DFT results

We ran hybrid DFT (HSE06) on Ag1 Ba1 La1 O3 [P2_1/m, #11] and found that its calculated minimum direct energy gap is 4.16 eV and its calculated Eg^SOC is 4.04 eV.

We ran r2SCAN+rVV10 on Ag1 Na1 Pu1 Se3 [Cmcm, #63] and found that its calculated minimum direct energy gap is 0.38 eV and its calculated Eg^SOC is 0.13 eV.